Calculated properties

crystal & symmetry & theory & computed absorption onset energy minus bandgap [eV] & direct absorption edge (α = 10 μm⁻¹) [eV] & direct absorption coefficient at 589 nm [per μm] & theoretical maximum power conversion efficiency of a 0.5 μm thick solar cell from direct absorption [%] \\
\hline
RuP$_{3}$O$_{9}$ & P2$_{1}$/c & r2SCAN shifted to the HSE06 gap & 0.11 & 4.76 & 0.00 & 6.4 \\
ThB$_{12}$H$_{12}$ & Cc & r2SCAN shifted to the HSE06 gap & 0.13 & 1.08 & 11 & 26.6 \\
CaGa2MoO6 & C2/c & r2SCAN+U shifted to the HSE06 gap & 0.04 & 3.74 & 0.39 & 7.4 \\
silver bismuth oxide (Ag$_{2}$BiO$_{3}$) & Pnn2 & r2SCAN shifted to the HSE06 gap & 0.06 & 1.88 & 30 & 28.5 \\
rubidium lead cadmium telluride (Rb$_{2}$PbCd$_{2}$Te$_{4}$) & C2/m & r2SCAN shifted to the HSE06 gap + spin-orbit coupling & 0.25 & 2.41 & 3.0 & 21.6 \\
cesium rhodium sulfide (Cs$_{2}$Rh$_{3}$S$_{4}$) & Fmmm & r2SCAN+rVV10 shifted to the HSE06 gap & 0.78 & 2.46 & 1.7 & 12.9 \\
cesium bismuth zinc telluride (CsBiZnTe$_{3}$) & Cmcm & r2SCAN shifted to the HSE06 gap + spin-orbit coupling & 0.20 & 1.31 & 35 & 15.2 \\
Hf-Ni-In-Bi compound Hf$_{2}$Ni$_{2}$InBi & I$\bar{4}$2d & r2SCAN shifted to the HSE06 gap & 0.46 & 1.33 & 48 & 5.7 \\
strontium zirconium vanadium oxide (Sr$_{2}$ZrVO$_{6}$) & P$\bar{1}$ & r2SCAN+U shifted to the HSE06 gap & 0.12 & 4.31 & 0.00 & 9.4 \\
calcium silver bromide (CaAgBr$_{4}$) & P2$_{1}$/c & r2SCAN+rVV10 shifted to the HSE06 gap & 0.06 & 1.28 & 9.3 & 29.0 \\
gallium titanium fluoride (Ga$_{2}$TiF$_{6}$) & P$\bar{3}$m1 & r2SCAN+U+rVV10 shifted to the HSE06 gap & 0.14 & 3.06 & 1.7 & 23.9 \\
AgC$_{3}$O$_{5}$N$_{5}$ & P2$_{1}$/c & r2SCAN shifted to the HSE06 gap & 0.09 & 3.56 & 0.00 & 6.5 \\
cesium calcium mercury selenide (Cs$_{2}$CaHg$_{2}$Se$_{4}$) & C2/m & r2SCAN+rVV10 shifted to the HSE06 gap & 0.03 & 3.00 & 2.6 & 22.5 \\
potassium cerium indium sulfide (K$_{3}$Ce$_{2}$InS$_{6}$) & C2/m & r2SCAN+rVV10 shifted to the HSE06 gap & 0.03 & 4.92 & 0.00 & 5.2 \\
Ga2UBr8 & #12 & r2SCAN+rVV10 shifted to the HSE06 gap & 0.65 & 4.04 & 0.00 & 3.7 \\
GaMoO3 & C2/c & r2SCAN+U shifted to the HSE06 gap & 0.78 & 4.44 & 0.00 & 4.6 \\